β-W (+1% [110] uniaxial strain) was studied in HSE06, where its min. optical phonon freq. at Γ (imag. as negative) equals 98.19 cm^-1. Within GFN1-xTB (tight binding), 3R-WS2 (+1.5% shear, axes [1-100] and [11-20]) is found to have a min. optical phonon freq. at Γ (imag. as negative) of 307.8 cm^-1. the strontium zirconium tin oxide Sr2ZrSnO6 (P21/c) was studied in rigid-ion Morse (force field), where its min. optical phonon freq. at Γ (imag. as negative) equals 83.01 cm^-1. Within SevenNet-0 (machine-learned potential), ordered PbS0.25Se0.5Te0.25 (R3m) is found to have a min. optical phonon freq. at Γ (imag. as negative) of 28.38 cm^-1. Mo3AlNi2 intermetallic (P3m1) was studied in PBEsol, where its min. optical phonon freq. at Γ (imag. as negative) equals -42.06 cm^-1. Within r2SCAN, ordered Zr0.5Ti0.5O2 (C2) (+1.5% isotropic strain within the (001) plane) is found to have a min. optical phonon freq. at Γ (imag. as negative) of 134.1 cm^-1. L10 MnPd (P4/mmm) was studied in PET-OMat-S (machine-learned potential) (remark: not the ground state), where its min. optical phonon freq. at Γ (imag. as negative) equals 183.8 cm^-1. Within WC, ordered Ba0.5Ca0.5Y2 (P4/mmm) is found to have a min. optical phonon freq. at Γ (imag. as negative) of 40.26 cm^-1. ZrSi3C4 (P-4m2) was studied in r2SCAN, where its min. optical phonon freq. at Γ (imag. as negative) equals 135.4 cm^-1. Within PBEsol, NbW2Mo intermetallic (F-43m) is found to have a min. optical phonon freq. at Γ (imag. as negative) of 181.6 cm^-1, an e-ph coupling constant of 0.253 and an electron mean free path at 300 K of 17.15 nm. Within PBEsol, Ca3AuSn2 intermetallic (P4/mmm) is found to have a min. optical phonon freq. at Γ (imag. as negative) of 54.53 cm^-1. Ti3SiC (Cmcm) was studied in HSE06, where its min. optical phonon freq. at Γ (imag. as negative) equals 181.6 cm^-1.